Simulation summary

Crystal  Space group  Method  Result
Mg$_2$Pd$_3$Zn$_3$  Pmmm, #47  DFT (r2SCAN)  hull distance 55 meV per atom; cohesive energy per atom 3.03 eV/atom; density of states at the Fermi level 0.32 per eV per atom; unrenormalized Sommerfeld coefficient γ$_0$ 6.08 mJ/(mol K²); theoretical density 7.86 g cm⁻³
WNi$_6$Al  P4/mmm, #123  DFT (r2SCAN)  hull distance 24 meV per atom; cohesive energy per atom 5.16 eV/atom; density of states at the Fermi level 0.78 per eV per atom; unrenormalized Sommerfeld coefficient γ$_0$ 14.72 mJ/(mol K²); theoretical density 10.35 g cm⁻³; SOC-corrected formation energy -0.227 eV/atom